{"formula": "Yb3Ge5/InAs (110) Schottky junction", "xc": "r2SCAN with HSE06 band edges", "remark": "this method failed a lab check: a barrier's change between two contacts on one III–V crystal; this method failed a lab check: a barrier's change between two nitrides or other such compounds on Si or Ge", "electron barrier [eV]": -0.559, "hole barrier [eV]": 0.808}
{"formula": "Cu (111) [Fm-3m]/Ca2Si (100) [Pnma] Schottky contact, fit 2", "xc": "r2SCAN+rVV10 with HSE06 band edges", "remark": "this method failed a lab check: a barrier's change between two metals on one substrate", "electron barrier [eV]": -0.0282, "hole barrier [eV]": 0.705}
{"formula": "TaIr3 (100) [Pm-3m]/Mg2NF (001) [I4_1/amd] Schottky contact", "xc": "r2SCAN+rVV10 with HSE06 band edges", "remark": "this method failed a lab check: a barrier's change between two metals on one substrate", "electron barrier [eV]": 0.94, "hole barrier [eV]": 2.74}
{"formula": "FeRh (110) [Pm-3m]/SrBi2O4 (100) [C2/m] Schottky contact", "xc": "r2SCAN+rVV10 with HSE06 band edges", "remark": "this method failed a lab check: a barrier's change between two metals on one substrate", "electron barrier [eV]": 0.979, "hole barrier [eV]": 2.55}
{"formula": "MnAl (001) [P4/mmm]/InP (100) [F-43m] Schottky contact", "xc": "r2SCAN+rVV10 with HSE06 band edges", "remark": "this method failed a lab check: a barrier's change between two metals on one substrate", "electron barrier [eV]": 0.35, "hole barrier [eV]": 1.03}
{"formula": "TaIrTe4 (001) [Pmn2_1]/CdZnTe2 (100) [P-4m2] [zincblende (110)] Schottky contact", "xc": "r2SCAN+rVV10 with HSE06 band edges", "remark": "this method failed a lab check: a barrier's change between two metals on one substrate", "electron barrier [eV]": 1.01, "hole barrier [eV]": 0.52}
{"formula": "YIr2 on AlN(10-10)", "xc": "r2SCAN with HSE06 band edges", "remark": "this method failed its lab check", "electron barrier [eV]": 3.18, "hole barrier [eV]": 2.43}
{"formula": "Pd(111) on ZrO2(001) (baddeleyite structure)", "xc": "r2SCAN+rVV10 with HSE06 band edges", "electron barrier [eV]": 1.78}
{"formula": "ZrAs/ZnO (000-1) Schottky junction", "xc": "r2SCAN with HSE06 band edges", "remark": "this method failed its lab check", "electron barrier [eV]": -0.14, "hole barrier [eV]": 2.64}
{"formula": "PdCoO2/InP (110) Schottky junction", "xc": "r2SCAN with HSE06 band edges", "remark": "this method failed a lab check: a barrier's change between two contacts on one III–V crystal; this method failed a lab check: a barrier's change between two nitrides or other such compounds on Si or Ge", "electron barrier [eV]": 0.54, "hole barrier [eV]": 0.80}
{"formula": "Bi/GaAs (001) Schottky junction", "xc": "r2SCAN with HSE06 band edges", "remark": "this method failed a lab check: a barrier's change between two contacts on one III–V crystal; this method failed a lab check: a barrier's change between two nitrides or other such compounds on Si or Ge", "electron barrier [eV]": 0.57, "hole barrier [eV]": 0.66, "expt.": "Bi on GaAs: Schottky barrier for electrons 0.9 eV (300 K, n-type; average where reported values spread), Schottky barrier for holes 0.61 eV (p-type, I-V)"}
{"formula": "a-Lu0.7Al0.3O1.5/GaN interface", "xc": "r2SCAN with hybrid band edges", "remark": "a learned potential made the glass; this method failed a lab check: barrier for electrons", "electron barrier [eV]": 1.783}
{"formula": "Cu (001) in contact with Ta2O5 (100) (B-type pentoxide type)", "xc": "r2SCAN+rVV10 with HSE06 band edges", "electron barrier [eV]": 0.57}
{"formula": "In (101) [I4/mmm]/GaSb (110) [F-43m] Schottky contact, fit 3", "xc": "r2SCAN+rVV10 with HSE06 band edges", "remark": "this method failed a lab check: a barrier's change between two metals on one substrate", "electron barrier [eV]": 0.555, "hole barrier [eV]": 0.0598, "expt.": "In on GaSb: Schottky barrier for electrons 0.6 eV (300 K, n-type, highest reported value)"}
{"formula": "Co (111) [Fm-3m]/PbF2 (111) [Fm-3m] Schottky contact", "xc": "r2SCAN+rVV10 with HSE06 band edges", "remark": "this method failed a lab check: a barrier's change between two metals on one substrate", "electron barrier [eV]": 2.09, "hole barrier [eV]": 3.34}
{"formula": "NiAl/GaN (0001) Schottky junction", "xc": "r2SCAN with HSE06 band edges", "remark": "this method failed its lab check", "electron barrier [eV]": 0.85, "hole barrier [eV]": 2.30}